First-principles data

crystal, space group, system, theory, remark, result
Sn8Au3Sr3, C2/m, -, r2SCAN, -, cell volume per atom 26.8 Å³/atom
Ca2Cr(PO4)2·2H2O, P-1, -, r²SCAN+U, -, Curie temperature TC 1.1 K; mean-field ordering temperature 4.5 K; Curie–Weiss θ 4.5 K; energy span of the magnon dispersion 1.2 meV; spin-wave stiffness coefficient 0.47 meV Å²; exchange stiffness A 0.00 pJ/m
SnAl3Ni12, P4/mmm, -, r2SCAN, -, density of states at the Fermi energy including spin-orbit interaction 0.57 per eV per atom
L10 NiFe, P4/mmm, "Nb substituting for Ni, 1 in 16", r2SCAN, -, unit-cell edge length a 2.518 Å; c-axis lattice parameter 3.593 Å; average of the 12 shortest interatomic distances from the doping site 2.610 Å; per-atom volume change ΔV/V0 2.065 %
CuRu2Nb, P4/mmm, -, PET-OMat-S (machine-learned potential), -, lowest optical phonon frequency at Γ (imaginary shown as negative) 131.7 cm-1
Mo2ZnO7, P21, "Nb_Mo, 2a position with (x, y, z) = (0.39, 0.62, 0.34)", DD-RSH-CAM, further charges may be stable, (+/0) defect level above the top of the valence band 3.31 eV; (+/0) defect level below the bottom of the conduction band 3.75 eV; (0/-) defect level above the top of the valence band 3.58 eV; (0/-) defect level below the bottom of the conduction band 3.48 eV
SiC(110) (zinc blende structure) with a V(110) overlayer, -, -, r²SCAN+rVV10, this method failed its lab check, ideal work of separation (W_sep) 4.57 J/m²; work of adhesion (capped at twice the metal surface energy) 4.57 J/m²; angle of contact 56 degrees
LuIn2Sn, P4/mmm, -, r2SCAN, -, ε1 at 633 nm -15; ε2 at 633 nm 26
Au4BaGe2, C2/m, -, r2SCAN, -, "plasma energy 3.82 eV; square root of the mean-square Fermi velocity 7.71 ×10⁵ m/s; ρ0λ product 27.6 ×10⁻¹⁶ Ω m²; ωp,min 2.90 eV; largest intraband plasma frequency 4.32 eV; ρλ product along the best axis 22.5 ×10⁻¹⁶ Ω m²"
AlW4Ge, I422, -, PBEsol, -, compression modulus 259 GPa
Sn2AgLa, Cmcm, -, r2SCAN, -, imaginary part of the interband dielectric function at 0.5 eV 73; imaginary part of the interband dielectric function at 0.75 eV 53; imaginary part of the interband dielectric function at 1 eV 32; imaginary part of the interband dielectric function at 1.25 eV 26; imaginary part of the interband dielectric function at 1.5 eV 23; imaginary part of the interband dielectric function at 2 eV 19
Ag2RbAsSe4, I222, -, HSE06, -, theoretical direct gap Eg^dir 0.73 eV; theoretical band gap in the presence of spin-orbit coupling 0.74 eV; theoretical direct band gap with SOC 0.74 eV
AlBaSi4O3N5, Cmc21, -, r2SCAN, -, √⟨u²⟩ per Cartesian component for Ba at 0 K 0.042 Å; √⟨u²⟩ per Cartesian component for Al at 0 K 0.043 Å; √⟨u²⟩ per Cartesian component for Si at 0 K 0.039 Å; √⟨u²⟩ per Cartesian component for O at 0 K 0.058 Å; √⟨u²⟩ per Cartesian component for N at 0 K 0.053 Å
NiPdAs, Pnma, -, r2SCAN, -, per-atom electron population of the occupied Ni(3d) states 8.8; EF-referenced center of mass of the occupied Ni 3d partial DOS -2.13 eV; per-atom electron population of the occupied Pd(4d) states 9.2; EF-referenced center of mass of the occupied Pd 4d partial DOS -3.08 eV; per-atom electron population of the occupied As(4s) states 1.7; EF-referenced center of mass of the occupied As 4s partial DOS -11.98 eV
MnGeSe3, R-3, -, r²SCAN+rVV10, -, size of the Ge NMR quadrupolar coupling CQ 27.4 MHz; highest-frequency Ge NQR line 4.57 MHz; EFG Vzz (Se) 24.2 ×10²¹ V/m²; EFG asymmetry (Se) 0.23
TmCu3S3, R-3, -, HSE06, -, cell volume per atom 17.5 Å³/atom
Ba2PtIn6, P-3m1, -, r2SCAN, -, average interband ε₂ between 800 and 2500 nm 46
C12H8CoN8, P-1, -, r²SCAN+rVV10, -, modulus of rigidity (G) 6.8 GPa; Young's modulus 18.0 GPa; Poisson ratio (ν) 0.32; mass density 1.83 g/cm³; bulk modulus (K) 15.5 GPa; universal anisotropy 2.6
Zr2Ir9Zn, P4/mmm, -, r2SCAN, -, per-atom electron population of the occupied Zr(4d) states 3.1; EF-referenced center of mass of the occupied Zr 4d partial DOS -3.28 eV; per-atom electron population of the occupied Ir(5d) states 7.9; EF-referenced center of mass of the occupied Ir 5d partial DOS -3.07 eV; per-atom electron population of the occupied Zn(3d) states 10; EF-referenced center of mass of the occupied Zn 3d partial DOS -7.17 eV
Ta2Mg2O7, C2/m, uniaxially strained by -1.5% along [100], PET-MAD-S 1.6 (machine-learned potential), -, cell volume per atom 13.6 Å³/atom
Li2FeSiO4, Pmn21, -, r²SCAN+U, -, NN Si–O separation 1.63 Å; NN Li–O separation 1.93 Å; NN Fe–O separation 1.99 Å
OsTaSb, F-43m, -, r²SCAN shifted to the HSE06 gap, -, n∞ 4.04; ε∞ 16.3; refractive index at a wavelength of 589 nm 5.07; absorption threshold for vertical transitions at α = 1 μm⁻¹ 2.40 eV; theoretical optical absorption onset relative to Eg 1.18 eV; absorption threshold for vertical transitions at α = 10 μm⁻¹ 2.44 eV
amorphous Si39Ca27B21Al13 oxynitride with 34% N, -, -, r2SCAN, a learned potential made the glass, dielectric constant κ (static) 8.184
MnHgRb2Br6, C2/m, -, r²SCAN+U+rVV10, -, magnetic moment 0.00 μ_B/atom